Calculated properties

Compound  Space group  Functional  Result
RuInGa2  P21/c  r²SCAN+rVV10  volume of the unit cell 303.2 Å³; number of atoms in the cell 16
Au2HfAl  Fm-3m, cubic  vdW-DF2  unit cell volume (16 atoms) 313.0 Å³; volume per atom 19.56 Å³
B1 YAs  -  r²SCAN  unit-cell volume 197.6 Å³; number of formula units Z 4; volume per atom 24.70 Å³
TaN  P-62m, hexagonal  SevenNet-0 (machine-learned potential)  unit-cell volume 69.28 Å³; number of formula units Z 3